r2SCAN meta-GGA predicts that BaMn$_{4}$O$_{12}$ (space group Im-3m, #229) (transition: Curie) has a ΔE (magnetically ordered → spin-disordered) of 62 meV per spin, a local magnetic moment ratio m$_{disordered}$/m$_{ordered}$ of 97 % and a pressure change on spin disordering of 1.6 GPa.